Compound, Space group, Method, Magnetic anisotropy constant K [MJ/m³], Magneto-crystalline anisotropy energy E_MCA [meV per magnetic atom], μ₀H_a [T], Magnetic hardness parameter √(K/(μ₀M_s²)), BH_max limit [kJ/m³], Magnetization due to electron spin [T]
FeNiPt2, P4/mmm, r2SCAN + SOC, 5.45, 0.92, 13, 2.51, 216, 1.04